MgGeO₃ [C2/c] by GGA-PBE → mean distance from the Ge site to its 4 nearest neighbours 1.777 Å